Crystal, Space group, Case, experiment, Functional, Remark, Result
C14H12Cl2OS, No. 1, -, -, r2SCAN+rVV10, -, distance to the next valence band 0.02 eV
SrAu2SnSe4, I222, Au vacancy, -, r2SCAN+rVV10 with HSE06 band edges, -, transition level above valence band (0/-1) 0.04 eV; transition level below conduction band (0/-1) 1.27 eV
tetragonal InGaSb2(100) [zincblende (110)] deposited on cubic InSb(110), -, -, -, HSE06 hybrid DFT, not checked against measurements, valence offset (film less substrate) 0.05 eV; conduction offset (film less substrate) 0.08 eV
Sr2IrZn3Sn4, No. 115, -, -, r2SCAN meta-GGA, -, volume 23.7 Å³ per atom
CdIn2S4, I-42m, +4.5% shear strain between [001] and [100], "unstrained CdIn2S4 (spinel, Fd-3m): highest zone-centre phonon 366 cm⁻¹ (single crystal, Raman, A1g mode)", r2SCAN meta-GGA, without LO-TO splitting, highest zone-center phonon 326 cm⁻¹
PdIn6Bi2, No. 189, -, -, r2SCAN+rVV10, -, width of hyperbolic range 0.00 eV; mean interband ε2 from 800 to 2500 nm 75
K2SrTa2O7, No. 139, "-3% uniaxial strain along [110], other dimensions held", -, HSE06 hybrid DFT, -, electron effective mass 0.43 electron masses
InGaSb (In content 37.5%)/GaSb on GaSb(001), -, -, -, HSE06+SOC, -, electron barrier from the first layer into the second 0.132 eV; hole barrier from the first layer into the second 0.128 eV; calculated first layer's gap 0.329 eV; calculated second layer's gap 0.589 eV